{"formula": "Al3Cu", "sg": "P42/n", "xc": "DFT (r2SCAN)", "mean atoms-in-molecules (AIM) charge on Cu [e]": -2.92, "mean atoms-in-molecules (AIM) charge on Al [e]": 0.97}
{"formula": "ScCoBC", "sg": "Pmm2", "case": "2 + 2 superlattice", "xc": "WC", "remark": "doubtful: it includes the strain energy of another functional's geometry", "formation enthalpy [eV/atom]": -0.35}
{"formula": "CuNi2Zr", "sg": "I4/mmm", "xc": "MACE-MPA-0 (machine-learned potential)", "lowest optical phonon frequency at Γ (imaginary shown as negative) [cm-1]": 128.5}
{"formula": "Be2BaSi2O7", "sg": "Pmn21", "case": "Al(Si), growth conditions giving the lowest defect formation energy", "xc": "r²SCAN with HSE06 band edges", "E_form at the VBM (q = +1) [eV]": 1.58, "E_form at the VBM (q = 0) [eV]": 2.03, "E_form at the VBM (q = -1) [eV]": 3.59}